r²SCAN predicts that LaRhN (P42/mmc) has a permittivity at 633 nm (ε1) of 1.5 and a permittivity at 633 nm (ε2) of 17. r2SCAN+U predicts that Zn$_{2}$NpO$_{2}$(PO$_{4}$)$_{2}$ (#12) has an electrons per atom (filled shells, Zn 3d) of 9.9, a band centre from the valence band top (filled shells, Zn 3d) of -4.33 eV, an electrons per atom (filled shells, Np 6d) of 1.6, a band centre from the valence band top (filled shells, Np 6d) of -4.01 eV, an electrons per atom (filled shells, Np 5f) of 3.6 and a band centre from the valence band top (filled shells, Np 5f) of -1.75 eV. r²SCAN gives ordered Y$_{3}$CSe$_{0.5}$S$_{1.5}$ (#12) a colour CIELAB (L*) of 55, a colour CIELAB (a*) of 0.00, a colour CIELAB (b*) of -1 and a colour CIELAB (C*) of 1. r²SCAN gives Dy$_{2}$S$_{3}$ (#62) a distance to the next valence band of 0.23 eV. r²SCAN gives GdRuO$_{4}$ (#15) (temp. 300 K) a frequency below which heat is carried (50%) of 62 cm-1 and a frequency below which heat is carried (90%) of 206 cm-1. r2SCAN+rVV10 predicts that C$_{21}$H$_{14}$F$_{2}$O$_{2}$ (#2) has a volume of 9.7 Å³/atom. MACE-MPA-0 (machine-learned potential) gives wolframite-type MnMoO$_{4}$ (#13) (-1.5% isotropic strain within the (001) plane) an energy relative to the unstrained cell of 3.219 meV/atom and a mean in-plane stress, positive in tension of -2.909 GPa. HSEsol gives AuB (#129) a volume of 12.0 Å³/atom. r2SCAN with HSE06 band edges predicts that LaNi5 on ZnO(0001) (remark: this method failed its lab check) has an electron barrier of -1.12 eV and a hole barrier of 3.62 eV. r²SCAN gives Sc$_{6}$TeO$_{12}$ (#148) a volume of 11.3 Å³/atom. r²SCAN predicts that a chemically disordered alloy of V$_{0.5}$Ti$_{0.5}$N (#225) has a volume of 9.3 Å³/atom. In experiments on LiYF4 (I41/a), the band gap is 10.3 eV (scheelite, single crystal). HSE06 gives scheelite LiYF$_{4}$ a calculated band gap of 10.33 eV. r2SCAN+rVV10 with HSE06 band edges gives AlN(10$\bar{1}$0) on a NaNO$_{3}$(10$\bar{1}$4) substrate a valence offset (film less substrate) of 2.25 eV and a conduction offset (film less substrate) of 2.77 eV. HSE06 gives a (010)-oriented NaUP$_{3}$O$_{11}$ surface (#14) (Na (out of NaO) termination above O (out of NaO), 2 O, O, O, P, PO, O, U, PO, 2 O, O, O, 2 O, PO, U, O, PO, P, O, O, 2 O, NaO, NaO and 2 O, from the bulk band edges) a surface ionization energy of 7.93 eV. r2SCAN+U gives Bi$_{2}$Cu(SeO$_{3}$)$_{4}$ (#14) a sizes of spin moments (with spin-orbit coupling, Cu) of 0.71 μB and a net spin moment (with spin-orbit coupling) of 1.00 μB per formula unit. r2SCAN + SOC gives Ni$_{12}$Al$_{3}$Sn (#123) a spin magnetisation of 0.19 T. r2SCAN+SOC gives PdAgCu4Sn2 (Pm) a density of states within about 0.4 eV of the Fermi level of 0.298 states/eV per atom. SCAN gives Y2AgZn4Ga3 (P-4m2) a density of states within about 0.2 eV of the Fermi level of 0.307 states/eV per atom. HSE06 + SOC gives negative charge carriers (e⁻) in Tl$_{2}$PbZrS$_{4}$ (#15) a Seebeck coefficient at 300 K (doping 1e+18 per cm³) of -356 μV/K, a Seebeck coefficient at 300 K (doping 1e+19 per cm³) of -171 μV/K and a Seebeck coefficient at 300 K (doping 1e+20 per cm³) of -50 μV/K. optB88-vdW predicts that CdZn$_{2}$SeTe$_{2}$ (#3) has a volume of 27.1 Å³/atom. r2SCAN+rVV10 predicts that La4BiSbTe2 (P2/m) has an interband ε2 (0.5 eV) of 1.6, an interband ε2 (0.75 eV) of 0.54, an interband ε2 (1 eV) of 0.31, an interband ε2 (1.25 eV) of 0.46, an interband ε2 (1.5 eV) of 1.3 and an interband ε2 (2 eV) of 5.7. r²SCAN predicts that La$_{3}$YV$_{4}$O$_{16}$ (#21) (temp. 600 K) has a median free path (heat carriers) of 14 nm, a median speed (heat carriers) of 3.4 km/s and a median lifetime (heat carriers) of 3.4 ps. r2SCAN + SOC predicts that hole-type charge carriers in C$_{9}$H$_{9}$Br$_{2}$CuN$_{2}$ (#12) (remark: The undoped crystal's own electrons and holes change the coefficient by 10 μV/K or more up to 10¹⁹ per cm³ at 300 K, up to 10²¹ at 600 K and up to 10²¹ at 900 K, and the second set's often at heavier doping and lower temperature too. Those values, of which some even have their sign reversed, hang on the gap, and on giving electrons and holes the same relaxation time. r2SCAN usually makes a gap too narrow. HSE06 gives these bands a gap of 1.19 eV; The holes are so heavy that they may hop rather than move in bands, which the calculation assumes) has a Seebeck coefficient at 900 K (doping 1e+18 per cm³) of -112 μV/K, a Seebeck coefficient at 900 K (doping 1e+19 per cm³) of -110 μV/K, a Seebeck coefficient at 900 K (doping 1e+20 per cm³) of -89 μV/K and a Seebeck coefficient at 900 K (doping 1e+21 per cm³) of 102 μV/K. HSE06 gives RbNiRhF$_{6}$ (#149) a calculated band gap of 4.65 eV. r2SCAN+rVV10 predicts that PrHoSe$_{3}$ (#63) has a volume of 26.6 Å³/atom. PBEsol predicts that In$_{7}$P$_{6}$Sb (#160) has a lowest optical phonon at the zone centre (negative if imaginary) of 24.28 cm⁻¹. r²SCAN gives InTa$_{3}$S$_{6}$ (#193) an elastic constant (C11) of 163 GPa, an elastic constant (C12) of 45.1 GPa, an elastic constant (C13) of 1.2 GPa, an elastic constant (C33) of 27.7 GPa and an elastic constant (C44) of 10.2 GPa. r2SCAN+rVV10 gives Ba$_{2}$Ca$_{3}$Sb$_{4}$ (#14) an elastic constant (C44) of 28.4 GPa, an elastic constant (C55) of 25.6 GPa, an elastic constant (C66) of 29.1 GPa, an elastic constant (C15) of -1.7 GPa, an elastic constant (C25) of 4.8 GPa and an elastic constant (C35) of -0.1 GPa. r²SCAN gives SrCa$_{5}$O$_{6}$ (#12) an energy above hull of 19 meV/atom, a cohesive energy of 5.60 eV/atom and a density of 3.70 g/cm³. r²SCAN predicts that MnAu8Zn2 (C2/m) has a site moments (Mn) of 4.32 μB. r²SCAN gives CaSc$_{4}$Se$_{5}$ (#12) a daylight through a 10 nm film of 81 %, a width of hyperbolic range of 0.25 eV and a mean interband ε2 from 800 to 2500 nm of 26. HISS predicts that TaV2Mo5 (I4/mmm) has a density of states within about 0.2 eV of the Fermi level of 0.446 states/eV per atom.